First-principles data

| Crystal | Symmetry | Method | Result |
|---|---|---|---|
| Sn$_{4}$AsP$_{3}$ | Pm-3m, no. 221 | PET-OMAD-S (machine-learned potential) | unit cell volume 172.2 Å³; number of formula units Z 1 |
| InAlP$_{2}$ | R3m, no. 160 | PET-OMat-S+D3(BJ) (machine-learned potential) | unit cell volume (hexagonal axes) 546.5 Å³; number of formula units Z 6 |